When KCdAcBr6 [P-31c] is calculated with r2SCAN+rVV10, the 3p orbital population per K atom (occupied states) is 6.0, the band center ε_3p − E_VBM of occupied K states is -11.51 eV, the 4d orbital population per Cd atom (occupied states) is 10, the band center ε_4d − E_VBM of occupied Cd states is -6.69 eV, the 6d orbital population per Ac atom (occupied states) is 1.6 and the 5f orbital population per Ac atom (occupied states) is 0.4. We ran GLLB-SC on GeSiTe3 [C2/m] and found that its computed Eg,dir − Eg (GLLB-SC) is 0.00 eV. When NiGa on top of CdSe(10-10) is calculated with DFT-r2SCAN, the interface energy E_int is 0.96 J m-2. We ran DFT-r2SCAN on Sn2NiZr6 [P-62m] and found that its abs. cross section per particle volume (small sphere in water, 400–700 nm) is 16 μm²/μm³ and its abs. cross section per particle volume (small sphere in water, 700–1350 nm) is 5.1 μm²/μm³. When 2H-TaLiS2 is calculated with r2SCAN shifted to the HSE06 gap, the long-wavelength refractive index is 3.23, the high-frequency dielectric constant ε∞ is 10.4, the real part of the complex refractive index at 589 nm is 4.19, the birefringence in the long-wavelength limit is 0.696, the double refraction for 589 nm light is 1.696 and the direct absorption edge (α = 1 μm⁻¹) is 2.15 eV. We ran r2SCAN+rVV10 on ZnGa2O4(001) covered by Ta(110) and found that its interface spacing is 1.24 Å. We ran DFT-r2SCAN on RhMo3B3 [Cmcm] and found that its plasma frequency is 3.52 eV, its Fermi velocity vF (rms) is 3.36 ×10⁵ m/s, its electrical resistivity times electron MFP is 14.5 ×10⁻¹⁶ Ω m², its lowest Drude plasma frequency is 2.99 eV, its maximum plasma frequency is 4.26 eV and its ρλ product along the best axis is 10.4 ×10⁻¹⁶ Ω m². We ran DFT-r2SCAN on Zn3CuSr2 [Fmmm] and found that its optical dielectric constant (real part, 633 nm) is -13 and its imaginary part of the dielectric constant at a wavelength of 633 nm is 7.3.